According to HSE06 + SOC, free holes in stannous oxide (space group Pmn2_1) has a maximum PF/τ at 300 K of 9.3 ×10¹⁰ W/(m K² s), a maximum PF/τ at 600 K of 23 ×10¹⁰ W/(m K² s) and a maximum PF/τ at 900 K of 43 ×10¹⁰ W/(m K² s). According to r2SCAN meta-GGA, the cesium potassium tin oxide CsKSnO3 (space group Cmcm) has an energy above the convex hull of 7 meV/atom, a cohesive energy of 3.99 eV per atom, a calculated density of 4.73 g/cc and a spin-orbit-corrected formation energy per atom of -1.771 eV per atom. At the HSE06 hybrid DFT level, WGeSi (space group P-62m) (on the lattice of RuGeSi) shows a calculated band gap Eg of 0.00 eV. According to MACE-MPA-0 (machine-learned potential), Zn3Hg2Se4Te (space group Imm2) (remark: without LO-TO splitting) has a maximum zone-center phonon frequency (no LO-TO splitting) of 205 cm-1. At the r2SCAN meta-GGA level, PbBi2Nb2O9 (space group Cmc21) shows a pressure derivative of the band gap of -101 meV/GPa, a calculated V(dE_g/dV) of 6.56 eV and a bulk modulus B of 64.9 GPa. According to DFT-LDA, Ba2Ir2Zn intermetallic (space group R-3m) (remark: doubtful: it includes the strain energy of another functional's geometry) has a ΔEf of -0.01 eV per atom. According to r2SCAN meta-GGA, EuMgNiH4 (space group P213) has a calculated band gap Eg of 0.69 eV. According to r2SCAN meta-GGA, NbCuZn intermetallic (space group I4mm) has an unscreened Drude plasma frequency ħω_p of 5.82 eV, a smallest principal Drude plasma energy ħω_p of 4.52 eV, a lowest volume plasmon energy Ep of 16.21 eV, a solar absorptance αs (opaque) of 39 %, a VLT (10 nm film) of 31 % and a hyperbolic bandwidth of 0.00 eV. According to r2SCAN with HSE06 band edges, an antimony vacancy (V_Sb) in half-Heusler niobium iron antimonide has a PL FWHM (300 K, hole capture, initial charge -1) of 0.21 eV. At the HSE06 hybrid DFT level, CrP2Se6 (space group R3) (-3% biaxial strain in the (0001) plane) shows a calculated band gap Eg of 0.00 eV. At the r2SCAN meta-GGA level, Ca11Si4O18S (space group I4/mmm) shows a mean Bader atomic volume of calcium of 12.3 Å^3, a mean Bader atomic volume of silicon of 2.8 Å^3, a mean Bader atomic volume of oxygen of 16.5 Å^3 and a mean Bader atomic volume of sulfur of 35.8 Å^3. According to r2SCAN meta-GGA, the potassium sodium technetium oxide K2NaTcO4 (space group I-4) has an electron DOS effective mass of 2.1 m_0, a NC (300 K) of 7.8e+19 cm⁻³, an energy separation to the next conduction band of 0.90 eV, a mh* of 9.3 m_0, a density-of-states mass md* for holes of 10 m_0 and a hole effective density of states (Nv) at 300 K of 8.3e+20 cm⁻³. According to rev-vdW-DF2, ScGeSbSe4 (space group R3m) (+1.6% biaxial strain in the (0001) plane) has a strain energy Es of 3.333 meV/atom and an average in-plane stress (σxx + σyy)/2 (tensile > 0) of 1.399 GPa. At the r2SCAN + SOC level, SnBeAsP (space group Cc) (remark: The undoped crystal's own electrons and holes change the coefficient by 10 μV/K or more up to 10¹⁸ per cm³ at 900 K, and the second set's often at heavier doping and lower temperature too. Those values hang on the gap, and on giving electrons and holes the same relaxation time. r2SCAN usually makes a gap too narrow. HSE06 gives these bands a gap of 1.34 eV) shows an electrical conductivity per relaxation time σ/τ of the undoped material at 600 K of 0.00046 ×10¹⁸ per Ω m s and an electrical conductivity per relaxation time σ/τ of the undoped material at 900 K of 0.021 ×10¹⁸ per Ω m s. According to HSE06 + SOC, electrons in the conduction band of tantalum oxide phosphate (space group Pnma) has a thermoelectric power (TEP) at 900 K with doping of 1e+18 per cubic centimetre of -732 μV/K, a thermoelectric power (TEP) at 900 K with doping of 1e+19 per cubic centimetre of -533 μV/K, a thermoelectric power (TEP) at 900 K with doping of 1e+20 per cubic centimetre of -334 μV/K and a thermoelectric power (TEP) at 900 K with doping of 1e+21 per cubic centimetre of -128 μV/K. According to GGA-PBEsol, Zr3Au2 intermetallic (space group I4/mmm) (remark: without LO-TO splitting) has a maximum zone-center phonon frequency (no LO-TO splitting) of 209 cm-1. According to r2SCAN+rVV10, (C6H4O2)(C6I2F4) (space group P-1) has an I 5p orbital occupancy per atom of 4.8, an I 5p-band center vs. VBM (occupied states) of -1.69 eV, a F 2p orbital occupancy per atom of 5.2 and a F 2p-band center vs. VBM (occupied states) of -6.40 eV. According to r2SCAN meta-GGA, the (001) surface of Mn5Si2 (space group P41212) (ending in MnSi over 2 Mn, MnSi and 2 Mn) has a work function Φ of 4.51 eV. At the r2SCAN meta-GGA level, ScIn3S6 (space group P21/m) (at 300 K) shows a frequency below which phonons contribute 50% of κL in 100 nm grains of 47 cm-1 and a frequency below which phonons contribute 90% of κL in 100 nm grains of 149 cm-1. According to r2SCAN meta-GGA, Sc3AuAl3Sn2 intermetallic (space group P-62m) has a nearest-neighbour Au–Al distance of 2.65 Å, a nearest-neighbour Al–Sn distance of 2.79 Å and a nearest-neighbour Sc–Au distance of 2.82 Å. According to OFR2, BaPt3Cu2 intermetallic (space group P6/mmm) has an atomic volume of 17.7 Å^3/atom. According to r2SCAN meta-GGA, the barium niobium sulfide BaNbS3 (space group Pm-3m) has an electric field gradient Vzz at Ba of 0.00 ×10²¹ V/m², an electric field gradient Vzz at Nb of 0.00 ×10²¹ V/m², an electric field gradient Vzz at S of 2.43 ×10²¹ V/m², a quadrupole asymmetry parameter for sulfur of 0.00, a S NQCC (absolute value) of 4.08 MHz and a highest NQR transition frequency for S of 2.04 MHz. According to HSE06 hybrid DFT, iron replacing magnesium (Fe_Mg) in Mg2Ge3O8 (space group C2/m) has a (2+/1+) thermodynamic transition level above the valence band edge of 0.01 eV, a (2+/1+) thermodynamic transition level below the conduction band edge of 5.30 eV, a (1+/0) thermodynamic transition level above the valence band edge of 2.81 eV and a (1+/0) thermodynamic transition level below the conduction band edge of 2.50 eV. According to r2SCAN meta-GGA, ThWO7Te (space group P2_1/c) (at 600 K) has a κ_lat (a axis) of 1.8 W/(m K), a phonon thermal conductivity along b of 1.1 W/(m K) and a κ_lat (c axis) of 1.0 W/(m K). At the r2SCAN meta-GGA level, zinc(II) sulfide (space group P3m1) (remark: signs depend on the cell's orientation) shows an electronic contribution to the Pockels coefficient r33 of -1.55 pm/V, an electronic contribution to the Pockels coefficient r13 of 0.74 pm/V, an electronic contribution to the Pockels coefficient r51 of 0.74 pm/V and an electronic contribution to the Pockels coefficient r22 of 0.67 pm/V. At the r2SCAN+rVV10 level, Sc5Sb4S (space group R-3m) shows a total magnetic moment per atom of 0.00 μ_B/atom. At the HSE06 + SOC level, free holes in zinc gallium aluminum selenide ZnGaAlSe4 (space group I-4) shows a highest power factor normalised by the relaxation time at 300 K with a Seebeck coefficient of magnitude no less than 100 microvolts per K of 11 ×10¹⁰ W/(m K² s). According to CAM-B3LYP, AlZnAsS (space group R3m) has a calculated band gap Eg of 4.95 eV. At the r2SCAN+rVV10 level, La3YTe6 (space group P21/c) shows a Te 5p orbital occupancy per atom of 4.6 and a Te 5p-band center vs. VBM (occupied states) of -1.92 eV. When BiF3 (cubic, Fm-3m) is measured, the refractive index is 1.74 (at 589 nm). When BiF3 (phase not stated) is measured, the refractive index is 1.74 (at 589 nm). At the r2SCAN shifted to the HSE06 gap + SOC level, bismuth fluoride (space group Pnma) shows a refractive index na at 589 nm of 1.95, a b-axis refractive index at 589 nm of 1.93 and a refractive index at 589 nm for light polarized along c of 1.89. According to r2SCAN+rVV10, P-6m2 MoP(10-10) on P21 HfZrO4(001) [ferroelectric hafnia (100)] (remark: this method failed a lab check: work of separation) has a work of separation (WoS) of 0.831 J/m². According to r2SCAN meta-GGA, Mn9Fe4Ga11 intermetallic (space group Cmmm) has a mean Bader atomic volume of manganese of 12.7 Å^3, a mean Bader atomic volume of iron of 13.3 Å^3 and a mean Bader atomic volume of gallium of 15.3 Å^3.